monoclinic La₂SiO₅(100) with an orthorhombic SrCO₃(101) overlayer was studied in r2SCAN+rVV10 with HSE06 band edges, where its valence offset (film less substrate) equals -0.56 eV and its conduction offset (film less substrate) equals -0.40 eV.
C4H4CdN10 (Pbcn) was studied in r2SCAN+rVV10, where its nearest neighbours (N–H) equals 1.01 Å, its nearest neighbours (N–N) equals 1.29 Å, its nearest neighbours (C–N) equals 1.34 Å and its nearest neighbours (Cd–N) equals 2.28 Å.
A 2D slab of W₃MoS₇Se (Pm) (1 monolayer) was studied in PET-OMat-S+D3(BJ) (machine-learned potential), where its cleavage energy equals 0.52 J/m².
Within r2SCAN, Ta₂Ni₉Ge (P4/mmm) is found to have an electrons per atom (filled shells, Ge 4p) of 3.3 and a band centre from the Fermi level (filled shells, Ge 4p) of -4.87 eV.
Silver-site dysprosium in AgSnO(PO₄) (C2/c) (equilibrated with the crystal's decomposition phases) was studied in r2SCAN with HSE06 band edges (remark: further charges may be stable), where its formation energy with Fermi level in mid gap equals 2.46 eV.
Within r2SCAN, Ta₅W₄Mo (P4/mmm) (remark: metallic, and in good metals electrons carry most of the heat) is found to have a bulk over shear modulus of 3.49, a longitudinal sound speed of 4.51 km/s, a transverse sound speed of 2.05 km/s, a mean sound speed of 2.32 km/s, a Debye temperature of 269 K and a minimum lattice thermal conductivity of 0.73 W/(m K).
Within r2SCAN+rVV10, P63/mmc V2AlC(10-10) on I41/amd HfSiO4(100) (remark: this method failed a lab check: work of separation) is found to have a work of separation of 0.76 J/m².
Rh2SnGe (P21/c) was studied in r2SCAN, where its states at the Fermi level equals 0.43 per eV per atom.
Within r2SCAN+U, YNiF₆ (P1̄) is found to have an energy above hull of 74 meV/atom and a density of 4.02 g/cm³.
Hf2TaFe3 (P4/mmm) was studied in r2SCAN, where its states at the Fermi level per eV per atom of its element (Hf 5d) equals 0.32, its states at the Fermi level per eV per atom of its element (Ta 5d) equals 0.53 and its states at the Fermi level per eV per atom of its element (Fe 3d) equals 0.39.
Within HSE06, RaIr₂O₆ (P3̄1m) is found to have a calculated band gap of 1.44 eV.
Within r2SCAN+rVV10, P63/mmc Ti2AlC(0001) on I222 Ag2BaSnSe4(010) is found to have a shortest distance across of 2.52 Å and an interface dipole of -0.188 eV.
Within r2SCAN+U, LuCuO3 (C2/m) (remark: the magnetic order is undecided) is found to have a largest atomic moment of 0.25 μB, a magnetisation of 0.09 T, a size of the spin polarisation at Fermi level of 55 % and a lead of parallel spins over the best other order of 1 meV per magnetic atom.
Within PBEsol+DMFT, YTiO (P4/nmm) is found to have a largest lasting moment of a d shell in the paramagnet of 0.377 μB, a largest instantaneous moment of a d shell of 1.655 μB and a mass enhancement of the quasiparticles of 1.387.
Sc₂Zn₂Sn (P4/mbm) was studied in r2SCAN, where its quadrupole coupling size (Zn) equals 17.9 MHz, its highest NQR line (Zn) equals 4.80 MHz, its field gradient Vzz (Sn) equals -4.36 ×10²¹ V/m² and its field gradient's asymmetry (Sn) equals 0.00.
Within optB86b-vdW, Co₇Ge (Fm3̄m) is found to have a density of states within about 0.2 eV of the Fermi level of 1.348 states/eV per atom, a spin polarisation near the Fermi level of -71.13 % and a largest spin moment on one atom of 1.597 μB.
Within HSE06, interstitial hydrogen in ZnBeTe₂ (Pmn2₁) is found to have a transition level above valence band (+1/-1) of 0.90 eV and a transition level below conduction band (+1/-1) of 1.72 eV.
The (10-17) surface of ThTeS (R3m) was studied in r2SCAN+rVV10 (remark: may be polar), where its surface energy equals 0.62 J/m².
Mg₂Cu₃Ge (R3̄m) was studied in r2SCAN, where its shear modulus equals 63.4 GPa, its Young's modulus equals 158 GPa, its Poisson ratio equals 0.24, its density equals 5.94 g/cm³, its hydrostatic bulk modulus equals 102 GPa and its universal anisotropy index equals 0.16.
AgBi (P63/mmc) was studied in r2SCAN+rVV10, where its wavelength (dip in reflectance) equals 530 nm and its reflectance (dip in reflectance) equals 63 %.
Within r2SCAN+rVV10 with HSE06 band edges, bismuth-site manganese in bismuth telluroiodide (P2₁/m) is found to have a zero phonon line (electron capture at charge 0) of 1.17 eV.
W₃Ti (Ama2) was studied in r2SCAN, where its electron-phonon coupling constant λ equals 0.887 and its electrons' mean free path at 300 K equals 1.788 nm.
Within r2SCAN+U shifted to the HSE06 gap, Li₄MnCr₃O₈ (C2/m) is found to have a refractive index at 589 nm (at 6° from a) of 1.96, a refractive index at 589 nm (nearly perpendicular to the ab plane) of 2.12 and a refractive index at 589 nm (along b) of 2.18.
Oxygen-site carbon in AlGeO₃ (P3̄1m) (under the most favorable growth conditions for the defect) was studied in r2SCAN with HSE06 band edges, where its formation energy with Fermi level in mid gap equals 5.47 eV.